Mg2P2Se6 (No. 148)
functional: r2SCAN+rVV10
conventional cell volume (hexagonal axes, 30 atoms): 716.4 Å³

PdNaH (No. 123)
functional: PBEsol
volume of the conventional unit cell: 40.50 Å³
number of formula units Z: 1